Computed values

Al5B4Mo4Ni3 (space group Pmmm) by PBEsol, Reuss's bound at 300 K => Reuss bulk modulus at 300 K by PBEsol 201.8 GPa
filled skutterudite P12Ru4Y by r2SCAN+rVV10 => formation energy -0.73 eV per atom
LiMgGeSe3 (space group P-31m) by HSEsol => volume 21.2 Å³ per atom
C7Lu5Re2 (space group Cmmm) by PBEsol, Reuss's bound at 300 K => Reuss bulk modulus at 300 K by PBEsol 173.4 GPa
Be2Br6Mg (space group Pmm2) by r2SCAN+rVV10 => static dielectric constant 5.5
K2NaScBr6 (space group P21/c) by r2SCAN meta-GGA => magnetic moment 0.00 μB per atom
Li2S2V (space group P-3m1) by r2SCAN meta-GGA => largest atomic moment 2.45 μB, magnetisation 0.00 T
AlGeHSr (space group P3m1), +1% biaxial strain in the (0001) plane by GLLB-SC => electron effective mass 0.25 electron masses